PET-MAD-S 1.6 (machine-learned potential) gives monoclinic AgCu2Sn (space group Pm) a unit cell volume of 125.9 Å³ and a number of formula units Z of 2.
MACE-MPA-0 (machine-learned potential) gives orthorhombic CoRh2Ni3Zn6 (space group Immm) a unit cell volume (24 atoms) of 306.4 Å³.